First-principles data

Y5Pt2In (space group I4/mcm) was studied in DFT-r2SCAN, where its unit cell volume equals 833.6 Å³, its number of formula units Z equals 4 and its volume per atom equals 26.05 Å³. TiIrRhPt (space group Pmmm) was studied in DFT-HSE06, where its unit cell volume equals 56.63 Å³ and its number of formula units Z equals 1. La<sub>2</sub>ScIn<sub>2</sub> (space group C2/m) was studied in DFT-r2SCAN, where its cell volume equals 626.4 Å³ and its number of formula units Z equals 4. Y<sub>2</sub>CoNi<sub>5</sub> (space group R3m) was studied in DFT-r2SCAN, where its unit cell volume (hexagonal axes, Z = 9) equals 1022 Å³. Within MACE-MPA-0+D3(BJ) (machine-learned potential), C6H6N2O4S (space group Cc) (remark: doubtful: it relaxed to a cell whose proportions differ from the given one's by over 8%) is found to have a unit cell volume (Z = 4) of 830.8 Å³. Within DFT (LDA), YGaAl (space group P-6m2) is found to have a conventional cell volume of 58.05 Å³, a number of formula units Z of 1 and a volume per atom of 19.35 Å³. Within vdW-DF3-opt2, rock-salt EuS is found to have a unit cell volume of 193.1 Å³, a number of atoms in the cell of 8 and a volume per atom of 24.14 Å³. Within BLYP, ZrTi3Si2Ge2 (space group Pmm2) is found to have a unit cell volume of 140.2 Å³ and a number of atoms in the cell of 8. Within DFT-PBEsol, Ca2HfZrO6 (space group I4/m) is found to have a cell volume (20 atoms) of 257.6 Å³. Mn2GeO6 (space group C2/m) was studied in DFT-HSE06, where its volume of the conventional unit cell equals 568.1 Å³ and its number of formula units Z equals 6. Ti<sub>2</sub>Ga (space group P6<sub>3</sub>/mmc) was studied in PET-MAD-S 1.6 (machine-learned potential), where its unit cell volume (6 atoms) equals 95.95 Å³. Within DFT-r2SCAN, La2NI (space group P63/mmc) is found to have a unit cell volume (Z = 2) of 203.9 Å³ and a volume per atom of 25.49 Å³.